Calculated properties

Q: What does PBEsol+DMFT give for the vanadium selenide VSe2 (No. 136)?
A: The electronic heat capacity coefficient γ is 11.766 mJ/(mol K²).

Q: What does PBEsol+DMFT give for SrFe2PAs (I4mm)?
A: The electronic heat capacity coefficient γ is 9.150 mJ/(mol K²).